Crystal & Symmetry & Functional & Result \\
\hline
Y2Cu2O5 & C2/m & r²SCAN shifted to the HSE06 gap & refractive index at 589 nm (at 15° from a) 1.95; refractive index at 589 nm (at 37° from c) 2.36; refractive index at 589 nm (along b) 2.91 \\
C$_{9}$H$_{7}$NS$_{2}$ & P2$_{1}$/c, No. 14 & r²SCAN+rVV10 shifted to the HSE06 gap & refractive index at 589 nm (at 47° from a) 1.66; refractive index at 589 nm (along b) 2.20; refractive index at 589 nm (at 30° from c) 2.21 \\
Tm$_{6}$SeO$_{12}$ & R$\bar{3}$, No. 148 & r²SCAN shifted to the HSE06 gap & refractive index at 589 nm (across c) 1.97; refractive index at 589 nm (along c) 1.96 \\
Sr2ZnSbAs & Cmc21 & r²SCAN+rVV10 shifted to the HSE06 gap & refractive index at 589 nm (along a) 4.18; refractive index at 589 nm (along b) 3.66; refractive index at 589 nm (along c) 3.75 \\
C2H3N3O4SZn & P-1 & r²SCAN+rVV10 shifted to the HSE06 gap & refractive index at 589 nm (at 44° from a) 1.60; refractive index at 589 nm (at 12° from c) 1.68; refractive index at 589 nm (at 37° from b) 1.73 \\
Ac$_{5}$Ta$_{2}$O$_{12}$ & C2/m, No. 12 & r²SCAN shifted to the HSE06 gap & refractive index at 589 nm (along c) 1.94; refractive index at 589 nm (along b) 2.07; refractive index at 589 nm (perpendicular to the bc plane) 2.08 \\
Ca$_{3}$Ce$_{2}$ZrP$_{6}$ & C2/m, No. 12 & r²SCAN shifted to the HSE06 gap & refractive index at 589 nm (at 28° from a) 3.74; refractive index at 589 nm (along b) 4.00; refractive index at 589 nm (at 47° from c) 3.25 \\
CsSbCl$_{6}$ (cesium hexachloroantimonate(V)) & C2/c, No. 15 & r²SCAN+rVV10 shifted to the HSE06 gap & refractive index at 589 nm (along b) 1.86; refractive index at 589 nm (at 9° from c) 1.86; refractive index at 589 nm (nearly perpendicular to the bc plane) 1.87 \\
AcZnGeH & P3m1, No. 156 & r²SCAN shifted to the HSE06 gap & refractive index at 589 nm (across c) 6.57; refractive index at 589 nm (along c) 6.91 \\
KB5O7(OH)2·H2O & P21/c & r²SCAN+rVV10 shifted to the HSE06 gap & refractive index at 589 nm (along b) 1.51; refractive index at 589 nm (at 6° from a) 1.53; refractive index at 589 nm (nearly perpendicular to the ab plane) 1.57 \\
C6H14F2MoN2O4 & C2/c & r²SCAN+rVV10 shifted to the HSE06 gap & refractive index at 589 nm (at 19° from a) 1.58; refractive index at 589 nm (along b) 1.70; refractive index at 589 nm (at 30° from c) 1.82 \\
KSbClF$_{3}$ & Pbca, No. 61 & r²SCAN shifted to the HSE06 gap & refractive index at 589 nm (along a) 1.74; refractive index at 589 nm (along b) 1.74; refractive index at 589 nm (along c) 1.69 \\
WTe$_{3}$O$_{12}$ & P$\bar{1}$, No. 2 & r²SCAN shifted to the HSE06 gap & refractive index at 589 nm (at 14° from a) 2.22; refractive index at 589 nm (at 40° from c) 2.22; refractive index at 589 nm (at 34° from b) 2.27 \\
CrVO$_{4}$ (chromium orthovanadate) & P2$_{1}$, No. 4 & r²SCAN+U shifted to the HSE06 gap & refractive index at 589 nm (along b) 2.91; refractive index at 589 nm (at 7° from c) 2.92; refractive index at 589 nm (nearly perpendicular to the bc plane) 3.42 \\
SrCoPuO$_{6}$ & P$\bar{3}$1c, No. 163 & r²SCAN+U shifted to the HSE06 gap & refractive index at 589 nm (across c) 2.52; refractive index at 589 nm (along c) 2.21 \\
Cs$_{3}$BiBr$_{6}$ (cesium hexabromobismuthate(III)) & P4$_{2}$/m, No. 84 & r²SCAN+rVV10 shifted to the HSE06 gap & refractive index at 589 nm (across c) 2.00; refractive index at 589 nm (along c) 1.99 \\
Eu$_{2}$GeSe$_{4}$ & P2$_{1}$/m, No. 11 & r²SCAN+rVV10 shifted to the HSE06 gap & refractive index at 589 nm (along c) 2.30; refractive index at 589 nm (along b) 2.32; refractive index at 589 nm (perpendicular to the bc plane) 2.75 \\
CsBa$_{2}$NpO$_{5}$ & Immm, No. 71 & r²SCAN shifted to the HSE06 gap & refractive index at 589 nm (along a) 1.90; refractive index at 589 nm (along b) 1.92; refractive index at 589 nm (along c) 1.99 \\
Cu$_{2}$VO$_{5}$ & Pnnm, No. 58 & r²SCAN shifted to the HSE06 gap & refractive index at 589 nm (along a) 3.59; refractive index at 589 nm (along b) 2.69; refractive index at 589 nm (along c) 3.77 \\
TlHgCoCl$_{5}$ & C2/c, No. 15 & r²SCAN+U+rVV10 shifted to the HSE06 gap & refractive index at 589 nm (perpendicular to the bc plane) 1.99; refractive index at 589 nm (along b) 2.04; refractive index at 589 nm (along c) 2.06 \\
CeCdAsO & P4/nmm, No. 129 & r²SCAN shifted to the HSE06 gap & refractive index at 589 nm (across c) 3.30; refractive index at 589 nm (along c) 3.57 \\
CsHgCrBr6 & P312 & r²SCAN+U+rVV10 shifted to the HSE06 gap & refractive index at 589 nm (across c) 2.01; refractive index at 589 nm (along c) 1.94 \\
Cs$_{2}$Cu(SeO$_{4}$)$_{2}$ & P$\bar{1}$, No. 2 & r²SCAN shifted to the HSE06 gap & refractive index at 589 nm (at 32° from c) 1.55; refractive index at 589 nm (at 16° from b) 1.62; refractive index at 589 nm (at 31° from a) 1.63 \\
ScSbTe & Pnma, No. 62 & r²SCAN+rVV10 shifted to the HSE06 gap & refractive index at 589 nm (along a) 5.00; refractive index at 589 nm (along b) 5.05; refractive index at 589 nm (along c) 4.99 \\